Computed values

With r²SCAN+U, we obtain for Mn2TiO6 in P-31m, no. 162 (temperature: 300) (remark: without scattering by spins) a r2SCAN+U Boltzmann-transport lattice thermal conductivity κ_l along the highest-κ direction at 300 K of 16.86 W m-1 K-1, a directionally averaged isotopically pure lattice thermal conductivity κ_lat at 300 K from the Boltzmann transport equation with r²SCAN+U of 16.11 W m-1 K-1, a lattice thermal conductivity along the a axis at 300 K from the Boltzmann transport equation with r2SCAN+U of 16.86 W m-1 K-1, a lattice contribution to the thermal conductivity along b at 300 K (Peierls–Boltzmann equation, r2SCAN with a Hubbard U correction) of 16.86 W m-1 K-1 and a c-axis lattice thermal conductivity at 300 K from the Boltzmann transport equation with r2SCAN+U of 14.35 W m-1 K-1. With r²SCAN+U, we obtain for CdNiPd2O6 in Cmmm, no. 65 (temperature: 300) a r2SCAN+U Boltzmann-transport lattice thermal conductivity κ_l along the highest-κ direction at 300 K of 40.59 W m-1 K-1, a directionally averaged isotopically pure lattice thermal conductivity κ_lat at 300 K from the Boltzmann transport equation with r²SCAN+U of 35.21 W m-1 K-1, a Γ_4ph/Γ_total of heat-carrying phonons at 300 K (r2SCAN+U, BTE) of 7.2 %, a r2SCAN+U BTE phonon MFP at 50% thermal conductivity accumulation at 300 K of 202.0 nm, a lattice thermal conductivity along the a axis at 300 K from the Boltzmann transport equation with r2SCAN+U of 31.51 W m-1 K-1 and a lattice contribution to the thermal conductivity along b at 300 K (Peierls–Boltzmann equation, r2SCAN with a Hubbard U correction) of 29.44 W m-1 K-1.